{"compound": "tetragonal Ag₂MgGeTe₄", "space_group": "#121", "method": "HSE06 + SOC", "undoped carriers of each sign (300 K) [per cm³]": 2.1e+13, "undoped carriers of each sign (600 K) [per cm³]": 4e+16, "undoped carriers of each sign (900 K) [per cm³]": 8.5e+17}
{"compound": "rhombohedral Hf₄C₃N", "space_group": "#166", "method": "r2SCAN meta-GGA", "bulk modulus [GPa]": 252}
{"compound": "Sc2WO6", "space_group": "P42/mnm", "system": "Sc vacancy", "method": "r2SCAN with HSE06 band edges", "unpaired electrons (charge +3)": 0.00, "unpaired electrons (charge +2)": 1, "unpaired electrons (charge -3)": 0.00}
{"compound": "ZrFe4Pt", "space_group": "F-43m", "method": "r2SCAN meta-GGA", "volume [Å³ per atom]": 13.8}
{"compound": "rhombohedral La₂SnTe", "space_group": "#166", "method": "r2SCAN+rVV10", "nearest neighbours (La–Sn) [Å]": 3.22, "nearest neighbours (La–Te) [Å]": 3.32}
{"compound": "beta1-K₂ThF₆", "system": "at 300 K", "method": "r2SCAN meta-GGA", "frequency below which heat is carried (50%) [cm-1]": 48, "frequency below which heat is carried (90%) [cm-1]": 228}
{"compound": "tetragonal BaPt₂Sb₂", "space_group": "#129", "method": "HSE06 hybrid DFT", "calculated band gap [eV]": 0.00, "observed": "band gap = 0 eV (CaBe2Ge2 type, a metal, no gap)"}
{"compound": "tetragonal Hf₇Si", "space_group": "#139", "method": "LAK", "density of states within about 0.2 eV of the Fermi level [states/eV per atom]": 0.813}
{"compound": "Nb5VW4", "space_group": "P4/mmm", "method": "r2SCAN meta-GGA", "log moment slope with log volume": 6.12, "hydrostatic bulk modulus [GPa]": 205}
{"compound": "YRh3O6", "space_group": "Cmmm", "method": "r2SCAN meta-GGA", "calculated band gap [eV]": 0.00}
{"compound": "hexagonal Zr₂Pd₄ZnGa", "space_group": "#187", "system": "2 + 2 superlattice", "method": "r2SCAN meta-GGA", "formation energy [eV per atom]": -0.74}
{"compound": "ScNpO4", "space_group": "Cmmm", "method": "r2SCAN+U", "mean Bader charge (Sc) [e]": 2.16, "mean Bader charge (Np) [e]": 2.74, "mean Bader charge (O) [e]": -1.22}
{"compound": "Sr2B2O5", "space_group": "P21/c", "system": "electrons", "method": "r2SCAN + SOC", "Seebeck coefficient at 900 K (doping 1e+18 per cm³) [μV/K]": -550, "Seebeck coefficient at 900 K (doping 1e+19 per cm³) [μV/K]": -353, "Seebeck coefficient at 900 K (doping 1e+20 per cm³) [μV/K]": -168}
{"compound": "tetragonal Ta₅Ge₃ (101)", "space_group": "#140", "method": "r2SCAN meta-GGA", "work function [eV]": 4.22}
{"compound": "BaMn3O6", "space_group": "C2/m", "method": "r2SCAN+U", "elastic constant (C11) [GPa]": 191, "elastic constant (C12) [GPa]": 83.5, "elastic constant (C13) [GPa]": 66.7, "elastic constant (C22) [GPa]": 233, "elastic constant (C23) [GPa]": 94.5, "elastic constant (C33) [GPa]": 319}
{"compound": "monoclinic ordered Sc₀.₁₂₅Al₀.₈₇₅N", "space_group": "#8", "method": "r2SCAN+rVV10", "shear modulus [GPa]": 108, "Young's modulus [GPa]": 275}
{"compound": "orthorhombic TaAlB₄", "space_group": "#71", "method": "r2SCAN meta-GGA", "mean Bader charge (Ta) [e]": 1.41, "mean Bader charge (Al) [e]": 2.34, "mean Bader charge (B) [e]": -0.94}
{"compound": "rhombohedral In₆WO₁₂ (0001)", "space_group": "#148", "method": "r2SCAN+rVV10", "surface ionization energy [eV]": 7.18}
{"compound": "monoclinic Y₂Ga₃Si₂", "space_group": "#12", "method": "r2SCAN meta-GGA", "field gradient Vzz (Y) [×10²¹ V/m²]": 2.17, "field gradient's asymmetry (Y)": 0.60, "field gradient Vzz (Si) [×10²¹ V/m²]": 1.74, "field gradient's asymmetry (Si)": 0.91}
{"compound": "Hf4RhPd", "space_group": "Cmmm", "method": "r2SCAN meta-GGA", "shear modulus [GPa]": 64.5, "Young's modulus [GPa]": 169, "Poisson ratio": 0.31, "density [g/cm³]": 13.5, "hydrostatic bulk modulus [GPa]": 151, "universal anisotropy index": 0.20}
{"compound": "trigonal KAlVBr₆", "space_group": "#163", "method": "r2SCAN+U+rVV10", "magnetic moment [μB per atom]": 0.00}
{"compound": "tetragonal Zr₄AlSi", "space_group": "#124", "method": "r2SCAN meta-GGA", "bulk modulus [GPa]": 116}
{"compound": "Ti6VAl3", "space_group": "P21/m", "method": "r2SCAN meta-GGA", "nearest neighbours (Ti–V) [Å]": 2.67, "nearest neighbours (Ti–Al) [Å]": 2.73, "nearest neighbours (Ti–Ti) [Å]": 2.78}
{"compound": "triclinic gallium trichloride", "space_group": "#2", "method": "rVV10", "lowest optical phonon at the zone centre (negative if imaginary) [cm⁻¹]": 26.01}
{"compound": "Ca2AuGe3", "space_group": "Fddd", "method": "r2SCAN meta-GGA", "states at the Fermi level [per eV per atom]": 0.15}
{"compound": "Na2In2GeSe6", "space_group": "Cc", "method": "r2SCAN+rVV10", "lattice constant a [Å]": 12.725, "lattice constant b [Å]": 8.096, "lattice constant c [Å]": 12.822, "cell angle β [degrees]": 108.90}
{"compound": "monoclinic AlV₃O₉", "space_group": "#15", "method": "r2SCAN meta-GGA", "vibrational free energy (50 K) [meV/atom]": 80, "vibrational free energy (100 K) [meV/atom]": 78, "vibrational free energy (200 K) [meV/atom]": 70, "vibrational free energy (298 K) [meV/atom]": 54, "vibrational free energy (600 K) [meV/atom]": -27, "vibrational free energy (1000 K) [meV/atom]": -187}
{"compound": "HfIrCu", "space_group": "Cmcm", "system": "+0.8% biaxial strain in the (010) plane", "method": "PET-OMat-S (machine-learned potential)", "remark": "without LO-TO splitting", "highest zone-center phonon [cm⁻¹]": 230}
{"compound": "ScPt2Ge", "space_group": "Cmcm", "method": "r2SCAN meta-GGA", "calculated band gap with spin-orbit coupling [eV]": 0.00}
{"compound": "LaMg5", "space_group": "Cmmm", "method": "r2SCAN meta-GGA", "interband ε2 (0.5 eV)": 51, "interband ε2 (0.75 eV)": 51, "interband ε2 (1 eV)": 47, "interband ε2 (1.25 eV)": 34, "interband ε2 (1.5 eV)": 28, "interband ε2 (2 eV)": 21}
{"compound": "hexagonal KZn(CO₃)F", "space_group": "#188", "method": "r2SCAN meta-GGA", "elastic constant (C11) [GPa]": 103, "elastic constant (C12) [GPa]": 45.0, "elastic constant (C13) [GPa]": 41.6, "elastic constant (C33) [GPa]": 97.0, "elastic constant (C44) [GPa]": 15.9}
{"compound": "monoclinic CaLaAl₃O₇", "space_group": "#4", "method": "r2SCAN meta-GGA", "field gradient Vzz (Ca) [×10²¹ V/m²]": -3.46, "field gradient's asymmetry (Ca)": 0.48, "quadrupole coupling size (Ca) [MHz]": 3.41, "highest NQR line (Ca) [MHz]": 0.714, "field gradient Vzz (La) [×10²¹ V/m²]": -17.3, "field gradient's asymmetry (La)": 0.31}